formula  space group  method  permittivity at 633 nm (ε1)  permittivity at 633 nm (ε2)
Pd<sub>2</sub>CaSi<sub>3</sub>  C2/m, monoclinic  r2SCAN  -4.0  18
ytterbium (Yb)  Im-3m, cubic  r2SCAN  -6.2  18
PtIrNbTa  Pmmm, orthorhombic  r2SCAN  8.5  28
GaRuY  Pnma, orthorhombic  r2SCAN  -1.9  20